Calculated properties

[r2SCAN+rVV10] Cu2Hg2SiSe5 (Cc): total spin moment per formula unit = 0.00 μB
[r2SCAN meta-GGA] HfTaMo2O8 (C2/m) (remark: another spin order may be lower): total spin moment per formula unit = 5.00 μB
[TPSSh] VTlF3 (Pm-3m): total spin moment per formula unit = 0.00 μB
[r2SCAN+rVV10] Ba2ZnTaO6 (Fm-3m): total spin moment per formula unit = 0.99 μB
[r2SCAN meta-GGA] LiBaPdPb2 (P4/nmm): total spin moment per formula unit = 0.00 μB
[HSE06 hybrid DFT] YTa7O19 (P-6c2): total spin moment per formula unit = 0.00 μB
[r2SCAN meta-GGA] Zr6CoAs2 (P-62m): total spin moment per formula unit = 0.00 μB
[r2SCAN+rVV10] CaCoS2O8 (C2/m) (remark: other calculations of this phase find no net moment): total spin moment per formula unit = 3.0 μB
[r2SCAN meta-GGA] Sc2Mg6N (R-3m) (remark: the magnetic order is undecided): total spin moment per formula unit = 0.82 μB
[r2SCAN+rVV10] Fe3PbSb2 (P-6m2) (remark: another spin order may be lower): total spin moment per formula unit = 8.50 μB
[r2SCAN+rVV10] strontium bromide (P-3m1): total spin moment per formula unit = 0.00 μB
[r2SCAN meta-GGA] Ga3V2As3 (R32) (remark: another spin order may be lower): total spin moment per formula unit = 3.22 μB